Calculated properties

When tetragonal AlBP$_2$ in P$\bar{4}$m2 is calculated with DFT-LDA, the cell volume is 61.44 Å³ and the number of atoms in the cell is 4.